Simulation summary

| crystal | space group | case | functional | remark | result |
|---|---|---|---|---|---|
| potassium platinum boride KPt4B4 | I4/m, tetragonal | - | DFT-r2SCAN | - | K 3p PDOS per atom integrated over occupied states 6.0; band center ε_3p − EF of occupied K states -13.95 eV; Pt 5d PDOS per atom integrated over occupied states 8.7; band center ε_5d − EF of occupied Pt states -4.51 eV; B 2p PDOS per atom integrated over occupied states 2.5; band center ε_2p − EF of occupied B states -5.00 eV |
| La2MgTiO6 (lanthanum magnesium titanate) | R-3, rhombohedral | - | DFT-r2SCAN | - | me* (DOS) 7.4 m_0; NC (300 K) 5e+20 cm⁻³; E_CB2 − E_CB1 0.09 eV; effective hole mass 1.6 m_0; mdh* 1.8 m_0; NV (300 K) 6e+19 cm⁻³ |
| strontium protactinium molybdenum oxide SrPaMo2O8 | I-4, tetragonal | - | r2SCAN+U | - | magnetic moment 0.25 Bohr magnetons per atom |
| (100)-oriented Ca4GeSe5 surface | I4, tetragonal | top layer half a layer of GeSe, then CaSe | r2SCAN+rVV10 | - | outward relaxation of surface Ge atoms relative to the slab center -0.23 Å; outward relaxation of surface Se atoms relative to the slab center 0.01 Å |
| WB2 (tungsten diboride) | R-3m, rhombohedral | - | DFT-r2SCAN | - | imaginary part of the interband dielectric function at 3 eV 16; imaginary part of the interband dielectric function at 5 eV 10 |
| ordered Mg0.25Zn0.75Cu | P4/mmm, tetragonal | - | DFT-r2SCAN | - | 3d-projected local density of states at the Fermi level per eV per copper atom 0.065; 3d-projected local density of states at the Fermi level per eV per zinc atom 0.006 |
| Zn5Al2S8 | I-4m2 | holes | HSE06 + SOC | - | 600 K Seebeck coefficient when doped to 1e+18 carriers per cubic centimeter 752 uV/K; 600 K Seebeck coefficient when doped to 1e+19 carriers per cubic centimeter 553 uV/K; 600 K Seebeck coefficient when doped to 1e+20 carriers per cubic centimeter 357 uV/K; 600 K Seebeck coefficient when doped to 1e+21 carriers per cubic centimeter 171 uV/K |
| lanthanum gold carbide La2AuC2 | C2/c, monoclinic | - | DFT-r2SCAN | elastically unstable | single-crystal elastic constant C44 17.6 GPa; single-crystal elastic constant C55 24.3 GPa; single-crystal elastic constant C66 11.6 GPa; single-crystal elastic constant C15 -3.1 GPa; single-crystal elastic constant C25 -13.2 GPa; single-crystal elastic constant C35 10.0 GPa |
| ruthenium iron zinc carbide RuFe2ZnC | P4/mmm, tetragonal | - | DFT-r2SCAN | - | magnetic moment 0.94 Bohr magnetons per atom |
| C26H36Cd2N2Se6 | P-1 | - | r2SCAN+rVV10 | - | C 2p PDOS per atom integrated over occupied states 2.9; mean energy of the filled carbon 2p states measured from the valence band edge -5.99 eV; Se 4p PDOS per atom integrated over occupied states 4.5; mean energy of the filled selenium 4p states measured from the valence band edge -2.18 eV |
| calcium yttrium oxide CaY2O4 | Cmcm, orthorhombic | at 300 kelvin | DFT-r2SCAN | - | κL ∥ a (within one 100 nm grain) 6.2 W/m-K; κL along b in a single 100 nm grain 3.4 W/m-K; c-axis lattice thermal conductivity of a single 100 nm grain 3.0 W/m-K |
| Cu3FePdNi3 | P4mm | - | DFT-r2SCAN | - | magnetic moment 0.55 Bohr magnetons per atom |